Computed values

Sr7Mg16RhP16 in Cm
functional: PBEsol
unit-cell volume (Z = 2): 1800 Å³